First-principles data

NiInZrSe3 (space group P21/m); r2SCAN; Ni 3d electron count per atom (filled states) 8.8; band center ε_3d − E_F of occupied Ni states -1.73 eV; In 5s electron count per atom (filled states) 1.8; band center ε_5s − E_F of occupied In states -3.60 eV; In 5p electron count per atom (filled states) 1.0; Zr 4d electron count per atom (filled states) 2.8
HgIn2NpCl6 (space group R3); r2SCAN+U; Np 5f electron count per atom (filled states) 3.8; Np 5f-band center vs. VBM (occupied states) -1.80 eV; Cl 3p electron count per atom (filled states) 5.3; Cl 3p-band center vs. VBM (occupied states) -2.72 eV
Ca3GaN3 (space group Cmcm); r2SCAN; Ga 4s electron count per atom (filled states) 0.9; Ga 4s-band center vs. VBM (occupied states) -7.55 eV; Ga 4p electron count per atom (filled states) 1.3; Ga 4p-band center vs. VBM (occupied states) -2.63 eV; N 2p electron count per atom (filled states) 4.6; N 2p-band center vs. VBM (occupied states) -1.60 eV
Fr2ScInF6 (space group Fm-3m); r2SCAN; Sc 3d electron count per atom (filled states) 1.1; Sc 3d-band center vs. VBM (occupied states) -4.32 eV; In 5s electron count per atom (filled states) 1.8; In 5s-band center vs. VBM (occupied states) -1.23 eV; In 5p electron count per atom (filled states) 0.5; In 5p-band center vs. VBM (occupied states) -4.86 eV
LaCoRhP2 (space group I-4m2); r2SCAN; Rh 4d electron count per atom (filled states) 8.3; band center ε_4d − E_F of occupied Rh states -3.75 eV; P 3p electron count per atom (filled states) 3.6; band center ε_3p − E_F of occupied P states -4.47 eV
Ba2Pd4Sb3P (space group P-4m2); r2SCAN; Sb 5p electron count per atom (filled states) 3.7; band center ε_5p − E_F of occupied Sb states -3.00 eV; P 3p electron count per atom (filled states) 3.8; band center ε_3p − E_F of occupied P states -3.10 eV
Pd8Zn2As (space group Immm); r2SCAN; As 4p electron count per atom (filled states) 3.3; band center ε_4p − E_F of occupied As states -4.95 eV
YZrNbN3 (space group P21/m); r2SCAN; Y 4d electron count per atom (filled states) 1.6; band center ε_4d − E_F of occupied Y states -3.68 eV; Zr 4d electron count per atom (filled states) 2.3; band center ε_4d − E_F of occupied Zr states -3.75 eV; Nb 4d electron count per atom (filled states) 3.5; band center ε_4d − E_F of occupied Nb states -3.22 eV